Calculated properties

Calculations on rhombohedral NaAlHf2O6 [R3] with G0W0+BSE yield a binding energy of the lowest Q = 0 exciton of 1.137 eV, a spectral position of the lowest-energy bright exciton of 6.566 eV and a refractive index at 589 nm including excitonic effects of 1.917. Calculations on tetragonal CuAlSiO4 [I-4] with HSE06+BSE yield a binding energy of the lowest Q = 0 exciton of 0.933 eV. Calculations on cubic AgInC4N4 [P-43m] (under 6 GPa pressure) with HSE06+BSE yield a binding energy of the lowest Q = 0 exciton of 1.885 eV, a spectral position of the lowest-energy bright exciton of 3.892 eV and a refractive index at 589 nm including excitonic effects of 1.746.